compound  symmetry  system  functional  remark  result
hafnium zirconium vanadium nitride (HfZr<sub>2</sub>VN<sub>4</sub>)  P-6m2  -  PET-MAD-S 1.6 (machine-learned potential)  -  mean atomic volume 11 Å³/atom
bismuth cobalt oxide (BiCoO<sub>3</sub>)  Pnma  (021) face, spin polarisation off  DFT-r2SCAN  perhaps lowered by a distortion  surface energy σ 1.2 J m-2
PtAgZn<sub>6</sub> intermetallic  P-6m2  -  PET-OMAD-S (machine-learned potential)  without LO-TO splitting  highest optical phonon frequency at Γ 214 1/cm
AcOBr  P4/nmm  holes  r²SCAN + SOC  -  Seebeck coefficient α for a doping density of 1e+18/cm³ at 600 K 675 uV/K; Seebeck coefficient α for a doping density of 1e+19/cm³ at 600 K 478 uV/K; Seebeck coefficient α for a doping density of 1e+20/cm³ at 600 K 294 uV/K; Seebeck coefficient α for a doping density of 1e+21/cm³ at 600 K 153 uV/K
MgPtO3  R3c  -  r²SCAN+D3(BJ)  -  ΔH<sub>f</sub> -1.6 eV/atom
alpha-quartz SiO<sub>2</sub>  P3<sub>2</sub>21  Mg<sub>Si</sub>–F<sub>i</sub> center  DFT-HSE06  Mg_Si–F_i can rearrange into a lower defect; F_i can rearrange into a lower defect  pair binding energy (E<sub>F</sub> at midgap, > 0 is attractive) -0.50 eV
BaLa2MnO6  Cm  -  r²SCAN+U  the magnetic order is undecided  net spin moment 0.3 μ_B/atom
Mo<sub>2</sub>Au intermetallic  Fmmm  -  DFT-HSE06  -  density of states N(E) averaged over approximately E<sub>F</sub> ± 0.4 eV 0.577 states/eV per atom; max. Γ phonon freq. (computed cell) 238.5 1/cm
tungsten sulfide (WS<sub>2</sub>)  P6<sub>3</sub>/mmc  interstitial N diffusion, bulk 2H, charge state -1  DFT-HSE06  -  migration barrier in the (0 0 1) plane 2.77 eV
thallium zinc bromide (TlZnBr<sub>3</sub>)  P1  -  r²SCAN shifted to the HSE06 gap + SOC  -  RI (long-wavelength limit) 2.03; ion-clamped dielectric constant 4.11; refractive index at a wavelength of 589 nm 2.10; long-wavelength Δn 0.069; 589 nm birefringence 0.083; Abbe number V<sub>d</sub> 19
ScRh<sub>6</sub>Ga<sub>5</sub> intermetallic  Cmmm  -  DFT-r2SCAN  -  average imaginary part of the interband relative permittivity (800–2500 nm) 22
K5RbP2  P3m1, trigonal  +0.75% biaxial strain in the (0001) plane  Hartree-Fock  -  calculated min. direct gap 5.132 eV